Simulation summary

r2SCAN predicts that BO4SrY (space group Pnma) (temp. 300 K) has a frequency at 50% cumulative lattice thermal conductivity of 61 cm^-1 and a frequency at 90% cumulative lattice thermal conductivity of 203 cm^-1. r²SCAN+U predicts that Mg2MnO6Sn (space group R3) has a mean atomic volume of 10 Å^3/atom. r²SCAN+rVV10 predicts that NbPo4Rb3 (space group I-43m) has an average Bader volume per Rb atom of 31.2 Å^3, an average Bader volume per Nb atom of 20.1 Å^3 and an average Bader volume per Po atom of 59.0 Å^3. r²SCAN and r²SCAN+rVV10 gives ordered In0.5Al0.5Sb (space group I-42d) a largest ωLO among the polar modes of 320 cm^-1.